Calculated properties

r2SCAN meta-GGA gives K2ZnCl4 in Pna2_1, No. 33 a powder SHG coefficient of 0.02 pm/V, a d_max for E(2ω) ∥ E(ω) of 0.03 pm/V and a Miller δ of 0.004 pm/V.

r2SCAN+rVV10 gives alpha-Cs3Sb2Cl9 in P-3m1, No. 164 a powder SHG coefficient of 0.00 pm/V and a d_max for E(2ω) ∥ E(ω) of 0.00 pm/V.

r2SCAN meta-GGA predicts that ZnGaAlTeSe3 in P1 has a powder SHG coefficient of 28.1 pm/V, a d_max for E(2ω) ∥ E(ω) of 42.4 pm/V and a Miller δ of 0.149 pm/V.

r2SCAN meta-GGA predicts that SiO2 in C222_1, No. 20 has a powder SHG coefficient of 0.14 pm/V, a d_max for E(2ω) ∥ E(ω) of 0.20 pm/V and a Miller δ of 0.094 pm/V.

r2SCAN meta-GGA gives TiP2Se6 in R3 a powder SHG coefficient of 10.0 pm/V, a d_max for E(2ω) ∥ E(ω) of 14.3 pm/V and a Miller δ of 0.020 pm/V.

r2SCAN meta-GGA gives Ba2MoO5 in I4mm a powder SHG coefficient of 1.35 pm/V, a d_max for E(2ω) ∥ E(ω) of 2.01 pm/V and a Miller δ of 0.094 pm/V.

r2SCAN meta-GGA predicts that Zn2SiS4 in I-42m has a powder SHG coefficient of 9.82 pm/V, a d_max for E(2ω) ∥ E(ω) of 13.4 pm/V and a Miller δ of 0.140 pm/V.

r2SCAN meta-GGA gives beta-LiAsSe2 a powder SHG coefficient of 166 pm/V, a d_max for E(2ω) ∥ E(ω) of 393 pm/V and a Miller δ of 0.280 pm/V.

r2SCAN meta-GGA predicts that tetragonal Y2Ge2O7 has a powder SHG coefficient of 0.00 pm/V and a d_max for E(2ω) ∥ E(ω) of 0.00 pm/V.

r2SCAN meta-GGA predicts that Rb2TiF6 in P6_3mc, No. 186 has a powder SHG coefficient of 0.05 pm/V, a d_max for E(2ω) ∥ E(ω) of 0.06 pm/V and a Miller δ of 0.031 pm/V.

r2SCAN meta-GGA predicts that NaY(BH4)4 in C222_1, No. 20 has a powder SHG coefficient of 0.03 pm/V, a d_max for E(2ω) ∥ E(ω) of 0.04 pm/V and a Miller δ of 0.013 pm/V.

r2SCAN meta-GGA predicts that ordered Ba0.75Ca0.25O in Amm2, No. 38 has a powder SHG coefficient of 1.89 pm/V, a d_max for E(2ω) ∥ E(ω) of 2.66 pm/V and a Miller δ of 0.087 pm/V.